Simulation summary

At the PBE level, V2NbCN2 in Pm shows a cell volume V (Z = 1) of 62.37 Å³.
At the r2SCAN level, Li$_{4}$BeSiO$_{2}$N$_{2}$ in Pmmn shows a unit cell volume of 195.6 Å³ and a number of atoms in the cell of 20.
At the r2SCAN level, Cs2Ag3Bi2 in R-3m shows a conventional cell volume (hexagonal axes, Z = 3) of 972.1 Å³.
According to LDA, BaCuSn in P4/nmm has a cell volume (Z = 2) of 158.4 Å³.
According to SevenNet-l3i5 (machine-learned potential), CaCuOS in Pmmm has a unit cell volume (4 atoms) of 65.16 Å³.
At the r2SCAN level, AlRhCu6 in P-6m2 shows a unit cell volume of 96.80 Å³, a number of formula units Z of 1 and a volume per atom of 12.10 Å³.
At the r2SCAN level, Li$_{2}$PdPtH$_{2}$ in Cmmm shows a unit-cell volume (12 atoms) of 118.2 Å³.
At the PBEsol level, monoclinic CoGe shows a cell volume V of 206.2 Å³ and a number of atoms in the cell of 16.
At the r2SCAN level, ZnGaNbWMoO8 in Cc shows a cell volume (Z = 4) of 571.0 Å³.
At the PBEsol level, Cu$_{2}$InGa$_{5}$P$_{4}$S$_{4}$ in I$\bar{4}$2m shows a volume of the conventional unit cell of 632.0 Å³, a number of formula units Z of 2 and a volume per atom of 19.75 Å³.
At the r²SCAN+rVV10 level, Cs$_{2}$SnTe$_{3}$ in P$\bar{1}$ shows a cell volume (12 atoms) of 559.7 Å³.
At the r²SCAN+rVV10 level, Te5O12F6 in P-3 shows a unit cell volume of 275.5 Å³ and a number of atoms in the cell of 23.
At the r²SCAN+rVV10 level, Ba$_{2}$BiO$_{3}$I in R$\bar{3}$ shows a unit cell volume (hexagonal axes, Z = 6) of 1352 Å³.
At the HSE06 level, α-ThSi2-type LaSi$_{2}$ shows a unit cell volume of 259.9 Å³ and a number of atoms in the cell of 12.
At the MACE-MPA-0 (machine-learned potential) level, Pd5Au2Zn2 in C2/m shows a conventional cell volume (Z = 2) of 282.5 Å³.
At the LDA level, RhPt$_{2}$Sn in P4/mmm shows a volume of the unit cell of 61.52 Å³ and a number of atoms in the cell of 4.
At the HSE06 level, ReWCr$_{10}$ in P$\bar{1}$ shows a volume of the conventional unit cell of 142.8 Å³ and a number of atoms in the cell of 12.
At the PET-OMat-S (machine-learned potential) level, NbRuCo$_{2}$ in P4/mmm shows a volume of the conventional unit cell (4 atoms) of 52.19 Å³.
According to r2SCAN, Zr$_{2}$TiGe$_{2}$ in P4/mbm has a conventional cell volume of 184.6 Å³, a number of atoms in the cell of 10 and a volume per atom of 18.46 Å³.
At the MACE-MPA-0 (machine-learned potential) level, NaLiPdZnO$_{4}$ in P2/m shows a unit cell volume (8 atoms) of 86.49 Å³.
At the PBEsol level, Ag$_{2}$HOI in Pnma shows a volume of the conventional unit cell (20 atoms) of 406.6 Å³.
According to SOGGA, Ge in P6/mmm has a volume of the conventional unit cell of 17.99 Å³ and a number of atoms in the cell of 1.
At the PBEsol level, Ca$_{3}$As$_{2}$ in P$\bar{3}$m1 shows a unit cell volume (Z = 1) of 135.2 Å³.
At the PBEsol level, Hf$_{3}$ZrCN$_{2}$ in I4mm shows a volume of the conventional unit cell (14 atoms) of 188.2 Å³.